Computed values

* HfBaCl₆ (P6₃/m, No. 176): PET-MAD, harmonic, at constant volume, on a structure that the potential relaxed and DFT didn't MLIP harmonic CV(298 K) 188.8 J/(mol K)
* IrCa₂LiN₂ (Pmmm, No. 47): a learned potential, harmonic, at constant volume, on a structure that the potential relaxed and DFT didn't MLIP harmonic CV(298 K) 121.8 J/(mol K)
* GaPH₂Br₂ (Imm2, No. 44): a learned potential, harmonic, at constant volume, on a structure that the potential relaxed and DFT didn't MLIP harmonic CV(298 K) 108.6 J/(mol K)
* KTaTe2 (R3m), element: Te: a learned potential, harmonic, at constant volume, on a structure that the potential relaxed and DFT didn't MLIP harmonic CV(298 K) 96.0 J/(mol K)
* IrZn2 (Cmcm), element: Zn: a learned potential, harmonic, at constant volume, on a structure that the potential relaxed and DFT didn't MLIP harmonic CV(298 K) 71.1 J/(mol K)
* Li2CaBeN2 (R-3m): a learned potential, harmonic, at constant volume, on a structure that the potential relaxed and DFT didn't MLIP harmonic CV(298 K) 106.8 J/(mol K)
* ZnSeO₃ (P2₁/c, No. 14): a learned potential, harmonic, at constant volume, on a structure that the potential relaxed and DFT didn't MLIP harmonic CV(298 K) 94.0 J/(mol K)
* IrHfSi (P-62m, No. 189): a learned potential, harmonic, at constant volume, on a structure that the potential relaxed and DFT didn't MLIP harmonic CV(298 K) 67.5 J/(mol K)
* BeCu (Cmcm, No. 63): a learned potential, harmonic, at constant volume, on a structure that the potential relaxed and DFT didn't MLIP harmonic CV(298 K) 40.8 J/(mol K)
* Li2BeH4 (Pc): a learned potential, harmonic, at constant volume, on a structure that the potential relaxed and DFT didn't MLIP harmonic CV(298 K) 82.6 J/(mol K)
* Cu₄PdLi (Cmmm, No. 65): a learned potential, harmonic, at constant volume, on a structure that the potential relaxed and DFT didn't MLIP harmonic CV(298 K) 136.8 J/(mol K)
* YCsCN₂F₂ (Pnma, No. 62): a learned potential, harmonic, at constant volume, on a structure that the potential relaxed and DFT didn't MLIP harmonic CV(298 K) 137.9 J/(mol K)
* Gd₄O₅Se (P-3m1, No. 164): a learned potential, harmonic, at constant volume, on a structure that the potential relaxed and DFT didn't MLIP harmonic CV(298 K) 213 J/(mol K)
* K2NiF4-type TiSr₂O₄: a learned potential, harmonic, at constant volume, on a structure that the potential relaxed and DFT didn't MLIP harmonic CV(298 K) 142.1 J/(mol K) [experiment: heat capacity 34.34 cal/(mol K) (298 K)]
* LiBF4 (Pna21): a learned potential, harmonic, at constant volume, on a structure that the potential relaxed and DFT didn't MLIP harmonic CV(298 K) 102.0 J/(mol K)
* Hf₃Ba₃GeS₁₀ (P-1, No. 2): a learned potential, harmonic, at constant volume, on a structure that the potential relaxed and DFT didn't MLIP harmonic CV(298 K) 394 J/(mol K)
* MgLiRbI₄ (I-4, No. 82), element: Li: a learned potential, harmonic, at constant volume, on a structure that the potential relaxed and DFT didn't MLIP harmonic CV(298 K) 168.0 J/(mol K)
* Cs2FeF5 (P4/mmm): a learned potential, harmonic, at constant volume, on a structure that the potential relaxed and DFT didn't MLIP harmonic CV(298 K) 176.8 J/(mol K)
* SrRbAs (F-43m, No. 216), element: Sr: a learned potential, harmonic, at constant volume, on a structure that the potential relaxed and DFT didn't MLIP harmonic CV(298 K) 73.2 J/(mol K)
* Re₆LaGe₂ (P4/mmm, No. 123), element: Ge: a learned potential, harmonic, at constant volume, on a structure that the potential relaxed and DFT didn't MLIP harmonic CV(298 K) 213.3 J/(mol K)
* Mo₂Fe₅Li₃O₁₀ (P-1, No. 2): PET-OMat, harmonic, at constant volume, on a structure that the potential relaxed and DFT didn't MLIP harmonic CV(298 K) 412 J/(mol K)
* Ti2MoSnH2 (P42/mmc), element: H: a learned potential, harmonic, at constant volume, on a structure that the potential relaxed and DFT didn't MLIP harmonic CV(298 K) 97.8 J/(mol K)